{"compound": "HfTaV2Ge2", "space_group": "P4mm, #99", "method": "PBEsol+DMFT", "electronic specific-heat coefficient γ [mJ/(mol K²)]": 6.684}
{"compound": "LaCoSi2", "space_group": "Cmcm, #63", "method": "PBEsol+DMFT", "electronic specific-heat coefficient γ [mJ/(mol K²)]": 12.756}
{"compound": "CrAl", "space_group": "Cmcm, #63", "method": "PBEsol+DMFT", "electronic specific-heat coefficient γ [mJ/(mol K²)]": 12.124}
{"compound": "Ni2PtAg3Bi6", "space_group": "R-3, #148", "system": "under biaxial strain of +0.5% in the (0001) plane", "method": "PBEsol+DMFT", "electronic specific-heat coefficient γ [mJ/(mol K²)]": 12.65}
{"compound": "LuRu2GeSi", "space_group": "Fmm2, #42", "method": "PBEsol+DMFT", "electronic specific-heat coefficient γ [mJ/(mol K²)]": 5.790}
{"compound": "Na2CuSbS4", "space_group": "Amm2, #38", "system": "(001) biaxial strain, ε∥ = +3%, ε⊥ = 0", "method": "PBEsol+DMFT", "electronic specific-heat coefficient γ [mJ/(mol K²)]": 10.096}
{"compound": "TaFe4Zn", "space_group": "F-43m, #216", "method": "PBEsol+DMFT", "electronic specific-heat coefficient γ [mJ/(mol K²)]": 58.278}
{"compound": "Ti3Mg2", "space_group": "R-3m, #166", "method": "PBEsol+DMFT", "electronic specific-heat coefficient γ [mJ/(mol K²)]": 38.620}